{"compound": "tetragonal AlPd3Y2Ge4", "space_group": "P-4m2, tetragonal", "method": "r2SCAN", "cell volume V [Å³]": 182.3, "number of formula units Z": 1}
{"compound": "orthorhombic IrPtGeSi", "space_group": "Pmn21, orthorhombic", "method": "CHGNet 0.3.0 (machine-learned potential)", "cell volume V (8 atoms) [Å³]": 125.7, "volume per atom [Å³]": 15.71}
{"compound": "trigonal NiFeSe2", "space_group": "P-3m1, trigonal", "method": "MACE-MPA-0 (machine-learned potential)", "cell volume V (Z = 1) [Å³]": 63.23}
{"compound": "rhombohedral MoReCu2O6", "space_group": "R-3, rhombohedral", "method": "PBE", "cell volume V (hexagonal axes, Z = 3) [Å³]": 322.5, "volume per atom [Å³]": 10.75}
{"compound": "orthorhombic VK3O4", "space_group": "Pnma, orthorhombic", "method": "r2SCAN", "cell volume V [Å³]": 536.3, "number of atoms in the cell": 32, "volume per atom [Å³]": 16.76}
{"compound": "K2CaCdBiSb", "space_group": "I212121", "method": "vdW-DF3-opt1", "cell volume V (Z = 4) [Å³]": 813.9, "volume per atom [Å³]": 33.91}
{"compound": "hexagonal WP", "space_group": "P-6m2, hexagonal", "method": "optB88-vdW", "cell volume V (2 atoms) [Å³]": 29.58, "volume per atom [Å³]": 14.79}
{"compound": "Pu2O3", "space_group": "P-3m1", "method": "PET-OMat-S (machine-learned potential)", "cell volume V (Z = 1) [Å³]": 72.87}
{"compound": "tetragonal ZnLa2O2Cl4", "space_group": "P-4m2, tetragonal", "method": "r2SCAN+rVV10", "cell volume V (Z = 1) [Å³]": 186.4}
{"compound": "monoclinic FeYI", "space_group": "C2/m, monoclinic", "method": "rev-vdW-DF2", "cell volume V [Å³]": 309.5, "number of atoms in the cell": 12}
{"compound": "Zn2Hf4N3", "space_group": "P63/mmc", "method": "r2SCAN", "cell volume V (Z = 2) [Å³]": 248.2, "volume per atom [Å³]": 13.79}
{"compound": "MoNi2Cu", "space_group": "P4/mmm", "method": "MS-B86bl", "cell volume V [Å³]": 47.82, "number of atoms in the cell": 4, "volume per atom [Å³]": 11.95}
{"compound": "Cu", "space_group": "Fm-3m", "method": "OFR2", "cell volume V [Å³]": 45.00, "number of atoms in the cell": 4}
{"compound": "orthorhombic SnZnS2", "space_group": "Pmm2, orthorhombic", "method": "PW91", "cell volume V [Å³]": 88.23, "number of formula units Z": 1}
{"compound": "BiNbAs2Cl2", "space_group": "P-6m2", "method": "optB88-vdW", "cell volume V (6 atoms) [Å³]": 139.9, "volume per atom [Å³]": 23.32}
{"compound": "monoclinic ScSbS3", "space_group": "P21/m, monoclinic", "method": "LDA", "cell volume V (Z = 2) [Å³]": 216.6, "volume per atom [Å³]": 21.66}